DFT results

| compound | symmetry | system | lab value | functional | remark | formation energy per atom [eV/atom] |
|---|---|---|---|---|---|---|
| Sr3SnBr4F4 | P4mm | - | - | r2SCAN | - | -2.94 |
| AmB4O8 | C2/c | - | - | r2SCAN | - | -2.65 |
| TlLuGeS3 | P2_1/m | - | - | r2SCAN+rVV10 | - | -1.20 |
| La2Pt5Si | Imm2 | - | - | r2SCAN | - | -1.10 |
| Al4Se3STe2 | C2 | - | - | HSE06 | - | -0.71 |
| Sr2CdI6 | C2/m | - | - | LDA | doubtful: it includes the strain energy of another functional's geometry | -1.63 |
| Cu3SnTe4 | I-42m | ISPIN = 1 | - | r2SCAN+rVV10 | - | -0.16 |
| Fe3Co5Pt | Imm2 | - | - | PBEsol | - | 0.01 |
| Zr6C | P-31m | - | - | PBEsol | - | -0.23 |
| WCoRu | Imm2 | - | - | PET-OMat-S (machine-learned potential) | - | 0.11 |
| rock-salt barium oxide | Fm-3m | - | formation enthalpy = -133.4 kcal/mol (rock-salt, 298 K) | rev-vdW-DF2 | - | -2.73 |
| RbBeScSe3 | Cmcm | - | - | r2SCAN+rVV10 | - | -1.57 |
| Cs3Cd2SnF9 | P-3m1 | - | - | r2SCAN | - | -2.68 |
| Rb2Be3S4 | Ibam | - | - | r2SCAN | - | -1.30 |
| Ga5AlPN5 | P3m1 | - | - | LDA | doubtful: it includes the strain energy of another functional's geometry | -0.67 |
| Ti2OTe2 | I4/mmm | - | - | r2SCAN | - | -1.67 |
| Ba8SrAu4 | C2/m | - | - | r2SCAN | - | -0.51 |
| Sc6Bi3TeS2 | C2/m | - | - | PBEsol | - | -1.18 |
| Mg2TiVIr2Zn2 | Pmn2_1 | superlattice, 2/2 stacking | - | r2SCAN | - | -0.42 |
| TiNbS4 | P2/m | - | - | r2SCAN+rVV10 | - | -1.35 |
| HfCoGe | Pnma | - | - | SevenNet-l3i5 (machine-learned potential) | - | -0.70 |
| Sc3Au2Zn4 | C2/m | - | - | SevenNet-0 (machine-learned potential) | - | -0.57 |
| NbTiGe2 | P2/m | - | - | GAM | - | -0.40 |
| ordered In0.8Al0.2N | I-4 | - | - | r2SCAN | - | -0.37 |
| Nb4C3 | R-3m | no spin | - | r2SCAN | - | -0.65 |
| AgIn2AsS2 | I-4m2 | - | - | HSE06 | - | -0.47 |
| ordered Ti3In0.5Ga0.5 | Pm-3 | - | - | PBEsol | - | -0.24 |
| Cs5PdAuO2 | P4/mmm | - | - | r2SCAN+rVV10 | - | -0.79 |
| platinum disulfide | Pbca | - | PtS2 (P-3m1): formation enthalpy = -26 kcal/mol (298 K) | r2SCAN+rVV10 | - | -0.37 |
| Pd5TeSe12 | C2/m | - | - | r2SCAN+rVV10 | - | -0.24 |
| polar Dion–Jacobson phase CsNdNb2O7 | - | - | - | HSEsol | - | -3.00 |
| Ag3SeO4F | P-43m | - | - | HSE06 | - | -0.63 |